Simulation summary

When C8H10Br2N6Zn (P-1) is calculated with r2SCAN+rVV10, the unit-cell volume (54 atoms) is 628.6 Å³.
We ran revPBE on hcp Zn and found that its conventional cell volume is 28.31 Å³ and its number of atoms in the cell is 2.
We ran DFT (LDA) on B₂NP (P6̄m2, #187) and found that its cell volume (Z = 1) is 47.25 Å³.
We ran HISS on LiGa₃ (Pm3̄m, #221) and found that its conventional cell volume (Z = 1) is 64.06 Å³.
We ran rVV10 on SnGeSbGaSe₅ (P3m1, #156) and found that its unit cell volume is 231.2 Å³, its number of formula units Z is 1 and its volume per atom is 25.69 Å³.
We ran vdW-DF3-opt1 on RbK₂P (Fm3̄m, #225) and found that its unit cell volume (16 atoms) is 489.0 Å³.
When Ga₅P₃As₂ (Imm2, #44) is calculated with DFT (LDA), the unit cell volume is 418.7 Å³, the number of atoms in the cell is 20 and the volume per atom is 20.93 Å³.
When Cr₃Pd₁₂Zn (P4/mmm, #123) is calculated with DFT-r2SCAN, the unit cell volume (16 atoms) is 234.7 Å³.
When NaLiNi₂O₄ (P1̄, #2) is calculated with DFT-PBEsol, the volume of the conventional unit cell is 73.11 Å³ and the number of formula units Z is 1.
When kyawthuite (BiSbO₄) is calculated with B3LYP, the cell volume is 333.1 Å³ and the number of formula units Z is 4.
We ran DFT-r2SCAN on BiMg2O4 (C2/m) and found that its unit cell volume is 359.2 Å³ and its number of formula units Z is 4.
We ran r2SCAN+rVV10 on NaRe₂O₂Cl₆ (Immm, #71) and found that its volume of the conventional unit cell is 434.3 Å³ and its number of atoms in the cell is 22.
When thio-LISICON Li₄GeS₄ is calculated with DFT-r2SCAN, the cell volume V is 672.1 Å³ and the number of atoms in the cell is 36.
When NaTa₇W₆Bi₂ (P4/mmm, #123) is calculated with DFT-r2SCAN, the cell volume V (16 atoms) is 301.3 Å³.
When CuSn₂ (I4/mmm, #139) is calculated with PET-OMat-S (machine-learned potential), the cell volume is 132.4 Å³, the number of formula units Z is 2 and the volume per atom is 22.07 Å³.
We ran DFT-PBE on Li₃VS₄ (P4̄3m, #215) and found that its volume of the unit cell (Z = 1) is 212.2 Å³.